DFT results

formula & space group & functional & volume of the unit cell (16 atoms) [Å³] \\
\hline
Au$_{3}$In & I4/mmm & MACE-MPA-0 (machine-learned potential) & 303.5 \\